Calculated properties

Within PBE, CsNbCl6 in R-3 is found to have a unit cell volume (hexagonal axes, 24 atoms) of 808.8 Å³.
RbPbCl3 in R-3c was studied in WC, where its unit cell volume (hexagonal axes) equals 1019 Å³ and its number of formula units Z equals 6.